Calculated properties

DFT-PBEsol run on NiLi₂Mn₂O₆ (R3) finished: cell volume (hexagonal axes) = 305.0 Å³, number of atoms in the cell = 33
PET-OMat-S (machine-learned potential) run on Cr₃Fe₃GaBi (Pm) finished: cell volume = 112.6 Å³, number of formula units Z = 1
DFT-HSE06 run on Ga3AlP2Bi2 (R3m) finished: cell volume (hexagonal axes, 24 atoms) = 621.0 Å³, volume per atom = 25.88 Å³
HSEsol run on Na₂BeAs₂ (P-42₁m) finished: cell volume (10 atoms) = 186.8 Å³, volume per atom = 18.68 Å³
DFT-r2SCAN run on LaAu11Zn (C2/m) finished: cell volume (Z = 2) = 492.4 Å³
DFT-PBEsol run on SnCd5S3Te3 (Cm) finished: cell volume = 580.7 Å³, number of formula units Z = 2
PET-OMat-S (machine-learned potential) run on Fe₆ZrGe₄ (R-3m) (remark: not the ground state) finished: cell volume (hexagonal axes, 33 atoms) = 447.3 Å³
DFT-r2SCAN run on Ti₃Pt (Pm-3m) finished: cell volume (Z = 1) = 64.63 Å³, volume per atom = 16.16 Å³
AM05 run on CsH₃Cu₂S₂O₁₀ (C2/m) finished: cell volume (36 atoms) = 463.0 Å³, volume per atom = 12.86 Å³
DFT-HSE06 run on CuScW₂O₈ (C2/c) finished: cell volume = 558.2 Å³, number of formula units Z = 4
DFT-PBEsol run on MgGdCu₂ (Fm-3m) finished: cell volume = 286.4 Å³, number of atoms in the cell = 16, volume per atom = 17.90 Å³
SOGGA11 run on LaMgPtGe₂ (I-4m2) finished: cell volume (10 atoms) = 203.9 Å³, volume per atom = 20.39 Å³
DFT-PBE run on ThMg2 (Fd-3m) finished: cell volume (Z = 8) = 626.9 Å³, volume per atom = 26.12 Å³
DFT-PBEsol run on Mo₂PdIr₅ (Amm2) finished: cell volume (Z = 2) = 228.2 Å³, volume per atom = 14.26 Å³
TM run on ScPd₂Ag (P4/mmm) finished: cell volume = 64.31 Å³, number of atoms in the cell = 4
DFT-r2SCAN run on Cu₂CdGeSSe₃ (Cm) finished: cell volume (Z = 2) = 355.3 Å³